Calculated properties

DFT (r2SCAN) run on Ca5Ga6O14 [Cmc21] finished: crystal density = 4.13 g/cm^3, decomposition energy ΔE_d (compound minus competing phases) = 2 meV per atom, cohesive energy = 5.28 eV/atom